Computed values

| crystal | symmetry | functional | remark | result |
|---|---|---|---|---|
| CuAlP2S6 | R3 | r2SCAN and r2SCAN+rVV10 | signs depend on the cell's orientation | electrons' part of the Pockels coefficient (r33) 0.51 pm/V; electrons' part of the Pockels coefficient (r22) 0.51 pm/V; electrons' part of the Pockels coefficient (r11) -0.22 pm/V; electrons' part of the Pockels coefficient (r51) -0.04 pm/V; electrons' part of the Pockels coefficient (r13) -0.02 pm/V; electrons' part of the Pockels coefficient (r41) 0.00 pm/V |
| strontium tantalum oxynitride | Cc | r2SCAN | signs depend on the cell's orientation | electrons' part of the Pockels coefficient (r33) 1.20 pm/V; electrons' part of the Pockels coefficient (r11) -0.36 pm/V; electrons' part of the Pockels coefficient (r31) -0.61 pm/V; electrons' part of the Pockels coefficient (r51) 0.89 pm/V; electrons' part of the Pockels coefficient (r13) 0.95 pm/V; electrons' part of the Pockels coefficient (r21) -0.30 pm/V |
| Ca2AsPO7 | Cm | r2SCAN | signs depend on the cell's orientation | electrons' part of the Pockels coefficient (r31) 0.02 pm/V; electrons' part of the Pockels coefficient (r62) 0.06 pm/V; electrons' part of the Pockels coefficient (r21) 0.06 pm/V; electrons' part of the Pockels coefficient (r23) -0.01 pm/V; electrons' part of the Pockels coefficient (r53) 0.02 pm/V; electrons' part of the Pockels coefficient (r11) -0.62 pm/V |
| calciotantite (CaTa4O11) | - | r2SCAN | signs depend on the cell's orientation | electrons' part of the Pockels coefficient (r41) 0.00 pm/V |
| GaAlS3 | Cc | r2SCAN | signs depend on the cell's orientation | electrons' part of the Pockels coefficient (r33) -0.67 pm/V; electrons' part of the Pockels coefficient (r13) 0.87 pm/V; electrons' part of the Pockels coefficient (r42) 0.74 pm/V; electrons' part of the Pockels coefficient (r23) 0.76 pm/V; electrons' part of the Pockels coefficient (r51) 0.87 pm/V; electrons' part of the Pockels coefficient (r11) 0.93 pm/V |
| SrSnTeO6 | P312 | r2SCAN | signs depend on the cell's orientation | electrons' part of the Pockels coefficient (r22) -0.17 pm/V; electrons' part of the Pockels coefficient (r41) 0.00 pm/V |
| ZnGaAlTeSe3 | P1 | r2SCAN and r2SCAN+rVV10 | signs depend on the cell's orientation | electrons' part of the Pockels coefficient (r63) -2.88 pm/V; electrons' part of the Pockels coefficient (r41) -2.83 pm/V; electrons' part of the Pockels coefficient (r52) -2.82 pm/V; electrons' part of the Pockels coefficient (r11) -0.58 pm/V; electrons' part of the Pockels coefficient (r23) -0.60 pm/V; electrons' part of the Pockels coefficient (r53) -0.41 pm/V |
| LiGe2N3 | Cmc2_1 | r2SCAN | signs depend on the cell's orientation | electrons' part of the Pockels coefficient (r13) -0.77 pm/V; electrons' part of the Pockels coefficient (r23) -0.32 pm/V; electrons' part of the Pockels coefficient (r51) -0.78 pm/V; electrons' part of the Pockels coefficient (r33) 0.75 pm/V; electrons' part of the Pockels coefficient (r42) -0.31 pm/V |
| CsHgBr3 | P3_121 | r2SCAN and r2SCAN+rVV10 | signs depend on the cell's orientation | electrons' part of the Pockels coefficient (r11) 0.00 pm/V; electrons' part of the Pockels coefficient (r41) 0.00 pm/V |
| ordered Mg0.5Cd0.5Te | Pm | r2SCAN and r2SCAN+rVV10 | signs depend on the cell's orientation | electrons' part of the Pockels coefficient (r33) -3.37 pm/V; electrons' part of the Pockels coefficient (r62) -2.10 pm/V; electrons' part of the Pockels coefficient (r21) -1.88 pm/V; electrons' part of the Pockels coefficient (r42) 1.83 pm/V; electrons' part of the Pockels coefficient (r23) 1.75 pm/V; electrons' part of the Pockels coefficient (r11) 0.96 pm/V |
| hafnium oxysulfide | P2_13 | r2SCAN | signs depend on the cell's orientation | electrons' part of the Pockels coefficient (r41) -1.55 pm/V |
| ordered Ta1.8Nb0.2O5 | I-4 | r2SCAN | signs depend on the cell's orientation | electrons' part of the Pockels coefficient (r41) 0.23 pm/V; electrons' part of the Pockels coefficient (r63) 0.22 pm/V; electrons' part of the Pockels coefficient (r13) 0.02 pm/V; electrons' part of the Pockels coefficient (r51) 0.02 pm/V |
| Cu2ZnSiTe2Se2 | C2 | r2SCAN | signs depend on the cell's orientation | electrons' part of the Pockels coefficient (r32) 3.76 pm/V; electrons' part of the Pockels coefficient (r43) 3.88 pm/V; electrons' part of the Pockels coefficient (r41) 3.06 pm/V; electrons' part of the Pockels coefficient (r52) 2.74 pm/V; electrons' part of the Pockels coefficient (r63) 2.68 pm/V; electrons' part of the Pockels coefficient (r22) 1.66 pm/V |
| ZnGeTeO6 | P312 | r2SCAN | signs depend on the cell's orientation | electrons' part of the Pockels coefficient (r22) 0.28 pm/V; electrons' part of the Pockels coefficient (r41) 0.00 pm/V |
| Nd3CuSiS7 | P6_3 | r2SCAN | signs depend on the cell's orientation | electrons' part of the Pockels coefficient (r33) -0.19 pm/V; electrons' part of the Pockels coefficient (r13) -0.02 pm/V; electrons' part of the Pockels coefficient (r51) -0.02 pm/V; electrons' part of the Pockels coefficient (r41) 0.00 pm/V |
| Ba5HfN4F2 | Amm2 | r2SCAN | signs depend on the cell's orientation | electrons' part of the Pockels coefficient (r42) 6.26 pm/V; electrons' part of the Pockels coefficient (r23) 5.76 pm/V; electrons' part of the Pockels coefficient (r51) -3.34 pm/V; electrons' part of the Pockels coefficient (r33) -0.29 pm/V; electrons' part of the Pockels coefficient (r13) -3.26 pm/V |
| YAl3N4 | Cm | r2SCAN | signs depend on the cell's orientation | electrons' part of the Pockels coefficient (r23) -1.73 pm/V; electrons' part of the Pockels coefficient (r42) -1.71 pm/V; electrons' part of the Pockels coefficient (r53) -0.56 pm/V; electrons' part of the Pockels coefficient (r33) 0.00 pm/V; electrons' part of the Pockels coefficient (r31) -0.55 pm/V; electrons' part of the Pockels coefficient (r11) -0.03 pm/V |
| La3CuSnS7 | P6_3 | r2SCAN | signs depend on the cell's orientation | electrons' part of the Pockels coefficient (r33) -0.27 pm/V; electrons' part of the Pockels coefficient (r13) 0.54 pm/V; electrons' part of the Pockels coefficient (r51) 0.56 pm/V; electrons' part of the Pockels coefficient (r41) 0.00 pm/V |
| BaGeSi3O9 | P-6c2 | r2SCAN | signs depend on the cell's orientation | electrons' part of the Pockels coefficient (r22) -0.27 pm/V |
| MgGa2Te2Se2 | C2 | r2SCAN and r2SCAN+rVV10 | signs depend on the cell's orientation | electrons' part of the Pockels coefficient (r12) 3.94 pm/V; electrons' part of the Pockels coefficient (r43) -3.38 pm/V; electrons' part of the Pockels coefficient (r61) 3.95 pm/V; electrons' part of the Pockels coefficient (r32) -3.48 pm/V; electrons' part of the Pockels coefficient (r52) 0.64 pm/V; electrons' part of the Pockels coefficient (r41) 0.68 pm/V |
| iodyl fluoride | P2_12_12_1 | r2SCAN and r2SCAN+rVV10 | signs depend on the cell's orientation | electrons' part of the Pockels coefficient (r63) 1.67 pm/V; electrons' part of the Pockels coefficient (r52) 1.83 pm/V; electrons' part of the Pockels coefficient (r41) 1.50 pm/V |
| ordered MgTe0.2Se0.8 | I-4m2 | r2SCAN and r2SCAN+rVV10 | signs depend on the cell's orientation | electrons' part of the Pockels coefficient (r13) 0.90 pm/V; electrons' part of the Pockels coefficient (r51) 0.90 pm/V |
| AgCN | R3m | r2SCAN and r2SCAN+rVV10 | signs depend on the cell's orientation | electrons' part of the Pockels coefficient (r22) 0.24 pm/V; electrons' part of the Pockels coefficient (r51) -0.23 pm/V; electrons' part of the Pockels coefficient (r33) -0.18 pm/V; electrons' part of the Pockels coefficient (r13) -0.34 pm/V |
| tungsten difluoride dioxide | Pmc2_1 | r2SCAN and r2SCAN+rVV10 | signs depend on the cell's orientation | electrons' part of the Pockels coefficient (r33) 5.38 pm/V; electrons' part of the Pockels coefficient (r13) 0.51 pm/V; electrons' part of the Pockels coefficient (r23) -0.09 pm/V; electrons' part of the Pockels coefficient (r42) -0.09 pm/V; electrons' part of the Pockels coefficient (r51) 0.32 pm/V |